CaPd2GeSi (P4/nmm)
functional: r2SCAN
electric field gradient (EFG) V_zz at calcium nuclei: 1.14 ×10²¹ V/m²
asymmetry parameter of the electric field gradient at Ca: 0.00
magnitude of C_Q(Ca): 1.12 MHz
highest-frequency Ca NQR line: 0.241 MHz
electric field gradient (EFG) V_zz at germanium nuclei: -9.99 ×10²¹ V/m²
asymmetry parameter of the electric field gradient at Ge: 0.00

LiTlOsBr6 (P-31c)
functional: r2SCAN+rVV10
Os–Br nearest-neighbor distance: 2.49 Å
Li–Br nearest-neighbor distance: 2.67 Å
Tl–Br nearest-neighbor distance: 3.19 Å